DFT results

DFT (r2SCAN) gives Rb4BaF5 [I4/m] a r.m.s. velocity on the Fermi surface of 3.76 10⁵ m/s, an intraband plasma frequency for a-axis polarisation of 0.75 eV, an ω$_{p}$,b of 0.75 eV and a plasma frequency along the c axis of 2.05 eV.
r2SCAN with spin–orbit coupling gives CoHfSi [Pnma, No. 62] a μ$_{orb}$ of Co (spins ∥ a) of 0.041 μ_B and a Co orbital magnetic moment (spin quantization axis along b) of 0.057 μ_B.
r2SCAN with spin–orbit coupling predicts that HfAc$_{2}$P$_{2}$N$_{6}$ [R$\bar{3}$m, No. 166] has a valence-band spin-splitting energy of 0.00 meV, a valence-band spin-splitting coefficient α of 0.00 eV Å, a spin-splitting energy ΔE (CB) of 0.00 meV and a conduction band spin splitting parameter α$_{c}$ of 0.00 eV Å.
r2SCAN+U gives V$_{2}$InFeO$_{8}$ [C2/m, No. 12] a maximum local magnetic moment of 3.93 μ_B, a net magnetization of 0.00 T and a magnetic energy difference ΔE = E$_{other}$ − E$_{FM}$ (lowest-energy other order) of -3 meV per magnetic atom.
DFT (r2SCAN) gives CoSi3P3 [P21] a rigidity modulus of 103 GPa, a modulus of elasticity of 243 GPa, a Poisson's ratio of 0.18, a ρ$_{calc}$ of 3.65 g/cm³, a hydrostatic bulk modulus of 126 GPa and a universal elastic anisotropy index of 0.26.
r2SCAN with HSE06 band edges gives O$_{i}$ in potassium beryllium phosphate (KBePO$_{4}$) [Pna2$_{1}$, No. 33] (under the most favorable growth conditions for the defect) a ΔH$_{f}$ (E$_{F}$ = E$_{VBM}$ + E$_{g}$/2) of 3.21 eV.
DFT (r2SCAN) predicts that Zr$_{2}$ScN$_{3}$ [Immm, No. 71] has a ħω_p of 6.80 eV, a root mean square (RMS) electron velocity on the Fermi surface of 9.03 ×10⁵ m/s, a product of electrical resistivity ρ and carrier mean free path λ of 9.96 ×10⁻¹⁶ Ω m², a lowest Drude plasma frequency of 5.87 eV, a Drude plasma energy (maximum over directions) of 7.31 eV and a ρλ product along the best axis of 8.90 ×10⁻¹⁶ Ω m².
DFT (r2SCAN) gives rock-salt CrN [Fm-3m] a calculated E$_{gap}$ of 0.3 eV.
r2SCAN and HSE06 predicts that Fe$_{2}$Pr$_{2}$O$_{3}$S$_{2}$ [I4/mmm, No. 139] has a clamped-ion dielectric permittivity ε(∞) of 5.58, a lattice contribution to the permittivity ε$_{latt}$ of 18.5, an optical refractive index of 2.36, a birefringence magnitude of 0.150, a below-gap reflectance of 0.164 and an electronic polarizability volume of 20.8 Å³ per formula unit.
r2SCAN+rVV10 predicts that InLiRbI$_{3}$ [P2$_{1}$/m, No. 11] has a per-atom electron population of the occupied Rb(4p) states of 6.0, a rubidium 4p band centre (filled states only, valence band top at zero) of -10.68 eV, a per-atom electron population of the occupied In(5s) states of 1.9, an indium 5s band centre (filled states only, valence band top at zero) of -2.56 eV, a per-atom electron population of the occupied In(5p) states of 1.0 and a per-atom electron population of the occupied I(5p) states of 5.5.
r2SCAN+rVV10 predicts that laitakarite (Bi$_{4}$Se$_{2}$S) (at p = 1.5 GPa) has a density of states N(E) averaged over approximately E$_{F}$ ± 0.2 eV of 0.082 states/eV per atom.
DFT-PBEsol gives AgTa$_{3}$ [P4/mmm, No. 123] a density of states N(E) averaged over approximately E$_{F}$ ± 0.4 eV of 0.864 states/eV per atom.
hybrid DFT (HSE06) predicts that Tc2O5 [C2/c] has a highest Tc on-site moment magnitude within atom-centered spheres of 0.81 μ_B and a highest O on-site moment magnitude within atom-centered spheres of 0.11 μ_B.
r2SCAN+rVV10 predicts that SnBa$_{3}$Br$_{2}$ [Immm, No. 71] has a d$_{NN}$(Ba–Sn) of 3.39 Å and a d$_{NN}$(Ba–Br) of 3.41 Å.
r2SCAN+rVV10 gives CsCuSe4 [P212121] a V/N of 29 Å3/atom.
DFT (r2SCAN) predicts that EuMgAg5 [I-4m2] has a V/N of 20 Å3/atom.
hybrid DFT (HSE06) predicts that GdKS$_{2}$ [R$\bar{3}$m, No. 166] (temperature: 300) (remark: without scattering by spins) has a maximum directional lattice thermal conductivity κ$_{lat}$ at T = 300 K (BTE with HSE06 force constants) of 4.85 W/m·K, an isotopically pure mean κ$_{L}$ at 300 K (HSE06, BTE) of 3.97 W/m·K, an a-axis lattice thermal conductivity at 300 K (BTE, HSE06) of 4.85 W/m·K, a lattice thermal conductivity κ$_{b}$ at 300 K from HSE06 BTE calculations of 4.85 W/m·K and a HSE06 κ$_{ph}$(300 K) along the crystallographic c axis from the Peierls–Boltzmann equation of 2.06 W/m·K.
r2SCAN+rVV10 gives Bi$_{2}$Ca$_{2}$Ba$_{2}$S [I4/mmm, No. 139] a rigidity modulus of 24.7 GPa, a modulus of elasticity of 60.5 GPa, a Poisson's ratio of 0.22, a ρ$_{calc}$ of 5.31 g/cm³, a hydrostatic bulk modulus of 36.5 GPa and a universal elastic anisotropy index of 0.70.
r2SCAN+rVV10 predicts that AgYTeS [P3m1, No. 156] has a B$_{0}$ of 61 GPa.
DFT (r2SCAN) predicts that PtBa$_{6}$O$_{5}$ [C2/m, No. 12] has a B$_{0}$ of 64 GPa.
DFT (r2SCAN) gives L10 NiCu [P4/mmm] (at 300 K) a 100 × F$_{cubic}$/F$_{harmonic}$ at classical thermal displacements of 17, a 4ph percentage of the scattering rate of heat-carrying modes of 13 and a percentage contribution of tunneling to thermal conductivity of 1.
r2SCAN+rVV10 gives amorphous Si52B37Mg11 oxynitride with 17% N (remark: a learned potential made the glass) a volumetric mass density of 2.329 g/cm³, a modulus of elasticity of 68.451 GPa, a mean cation coordination number of 3.677, an average distance between bonded atoms of 1.624 Å and a formation energy E$_{f}$ of -2.437 eV per atom.
r2SCAN+U+rVV10 gives MoS$_{2}$O$_{8}$ [P$\bar{1}$, No. 2] a band-gap shift per unit pressure of -38.3 meV/GPa, a calculated slope of E$_{g}$ versus the natural logarithm of volume of 0.68 eV, a calculated dE_g^dir/d ln V of 0.44 eV, a fractional change in magnetic moment per fractional change in volume of 0.05 and a hydrostatic bulk modulus of 17.7 GPa.
r2SCAN+rVV10 predicts that a 2D form of SnW$_{4}$S$_{10}$ [Cm, No. 8] (2L) (remark: doubtful) has a surface ionisation energy of 5.7 eV.
r2SCAN shifted to the HSE06 gap gives Li3B7O12 [P-1] a direct absorption onset at α = 1 μm⁻¹ of 8.16 eV, a calculated absorption onset energy minus bandgap of 0.70 eV, a direct absorption onset at α = 10 μm⁻¹ of 9.03 eV, an α at 589 nm (direct transitions only) of 0.00 per μm and an ideal solar cell efficiency for a 0.5 μm thick absorber with direct absorption only of 0.0 %.
SevenNet-0 (machine-learned potential) predicts that Al$_{4}$NiTi [P$\bar{1}$, No. 2] has a V/N of 15 Å3/atom.
DFT (r2SCAN) gives Ga$_{4}$AuPd$_{3}$Y$_{2}$ [P$\bar{4}$m2, No. 115] a ΔH$_{f}$ of -0.8 eV per atom.
r2SCAN+rVV10 predicts that Bi$_{2}$Sc$_{3}$Sb [Immm, No. 71] has a per-atom electron population of the occupied Sc(3d) states of 1.8, a mean energy of the filled scandium 3d states measured from the Fermi level of -2.16 eV, a per-atom electron population of the occupied Bi(6s) states of 1.7, a mean energy of the filled bismuth 6s states measured from the Fermi level of -11.05 eV, a per-atom electron population of the occupied Bi(6p) states of 4.0 and a mean energy of the filled bismuth 6p states measured from the Fermi level of -2.50 eV.
G0W0@r2SCAN predicts that C$_{42}$H$_{22}$O$_{2}$N$_{6}$S$_{8}$ [P$\bar{1}$, No. 2] has a calculated smallest vertical QP gap minus fundamental QP gap (G₀W₀ without e–h interaction) of 0.32 eV.
hybrid DFT (HSE06) predicts that Pd$_{2}$NbTe$_{3}$ [P2$_{1}$/m, No. 11] has a calculated E$_{gap}$ of 0.0 eV.
r2SCAN+rVV10 shifted to the HSE06 gap gives CdSrGeCl$_{6}$ [P4$_{2}$nm, No. 102] a refractive index extrapolated to infinite wavelength of 1.90, a clamped-ion dielectric permittivity ε(∞) of 3.61, an index of refraction n for 589 nm light of 1.96, a long-wavelength Δn of 0.026, a Δn at 589 nm of 0.021 and a ν$_{d}$ of 21.
DFT (r2SCAN) gives SnNa$_{6}$O$_{5}$ [I4mm, No. 107] an electric field gradient V$_{zz}$ at Sn of 4.64 ×10²¹ V/m² and an asymmetry parameter of the electric field gradient at Sn of 0.00.